Simulation summary

crystal	symmetry	theory	result
Li$_4$CuAsF$_3$	P6/mmm, #191	PET-MAD-S 1.6 (machine-learned potential)	unit-cell volume 114.5 Å³; number of formula units Z 1
Co$_4$HfZrSi$_4$	Cmmm, #65	MACE-MPA-0 (machine-learned potential)	volume of the conventional unit cell 270.6 Å³; number of formula units Z 2
Pu2C3-type La$_2$C$_3$	-	r2SCAN	volume of the unit cell 689.6 Å³; number of atoms in the cell 40
ordered AuGa$_{0.5}$Al$_{1.5}$	R3m, #160	r2SCAN	conventional cell volume (hexagonal axes) 327.2 Å³; number of atoms in the cell 18; volume per atom 18.18 Å³
Zr$_4$NSe$_5$	C2/m, #12	r2SCAN	unit cell volume (20 atoms) 423.8 Å³
NiPt$_7$Al$_4$	Pm, #6	PBEsol	volume of the conventional unit cell 168.9 Å³; number of formula units Z 1
WIrCoCu	F$\bar{4}$3m, #216	MACE-MPA-0 (machine-learned potential)	cell volume (16 atoms) 215.8 Å³
ordered AlP$_{0.6}$As$_{0.4}$	R3m, #160	PET-OMat-S (machine-learned potential)	volume of the conventional unit cell (hexagonal axes, 30 atoms) 657.0 Å³; volume per atom 21.90 Å³
AgY$_2$	P4/mmm, #123	r2SCAN	volume of the unit cell 162.5 Å³; number of atoms in the cell 6
CrTe$_3$Se$_8$	P$\bar{3}$m1, #164	rev-vdW-DF2	volume of the conventional unit cell (Z = 1) 303.0 Å³; volume per atom 25.25 Å³
GaAl3PNAs2	Cm	SCAN+rVV10	unit cell volume (16 atoms) 294.2 Å³; volume per atom 18.39 Å³
Rb$_3$YI$_6$	R$\bar{3}$, #148	PBEsol	volume of the conventional unit cell (hexagonal axes, Z = 3) 1478 Å³
CuInSiS$_4$	I$\bar{4}$, #82	optB88-vdW	cell volume V (14 atoms) 309.6 Å³; volume per atom 22.11 Å³
AgCdN	P$\bar{6}$m2, #187	PBEsol	volume of the unit cell (Z = 1) 52.99 Å³
BiScSe$_2$Te	R3m, #160	LDA	unit cell volume (hexagonal axes) 398.2 Å³; number of atoms in the cell 15
Ba$_3$N$_2$	P$\bar{3}$m1, #164	r2SCAN	unit-cell volume (5 atoms) 153.1 Å³; volume per atom 30.62 Å³
LaAu2Si2	P4/nmm	HSE06	volume of the unit cell 196.1 Å³; number of formula units Z 2
Ag$_2$InGa	R3m, #160	r2SCAN	cell volume V (hexagonal axes) 226.9 Å³; number of formula units Z 3; volume per atom 18.91 Å³
HfSi	Fm$\bar{3}$m, #225	LDA	volume of the conventional unit cell 144.7 Å³; number of formula units Z 4
Ta3Ru	Pm-3n	HSE06	volume of the conventional unit cell (8 atoms) 134.1 Å³
Li$_2$PO$_2$N	Aem2, #39	r2SCAN	cell volume (Z = 4) 234.0 Å³
Tl3PuSb2Te6	C2/m	r²SCAN+rVV10	unit-cell volume 820.1 Å³; number of atoms in the cell 24
chalcopyrite AgGaS2	I-42d	r2SCAN	unit-cell volume 343.8 Å³; number of atoms in the cell 16; volume per atom 21.49 Å³
BaSr$_2$CaAu	P4/mmm, #123	r2SCAN	volume of the unit cell (Z = 1) 230.5 Å³; volume per atom 46.09 Å³